Calculated properties

crystal  symmetry  case  functional  calculated band gap Eg [eV]
BaCuCrAs2  #119  ferromagnetic alignment  HISS  0.00
Cd2Zn3STe4  #160  sheared by +6.75% between the [1-100] and [11-20] axes  HSE  1.04
Na2CdSTe  P3m1  +1.12% shear strain between [1-100] and [0001]  HSE  2.18
C14H13NO4S  P-1  -  r2SCAN+rVV10  3.39
K2UHfN4  #10  -  r²SCAN  1.14
Ba2ZnSc(BO3)3  #2  -  r²SCAN  4.80
TlSrCl3  #63  -  HSE  4.90
SrAlIrO6  P312  -  r²SCAN  0.00
C10H8AgCuN5O8  P-1  -  HSE  2.99
Rb3Mn2I2Br5  I4/mmm  -  HSE  4.11
Nb3WS8  #160  -  HSE  0.00
Cs2RbTlCl4  #139  -  r2SCAN0  5.95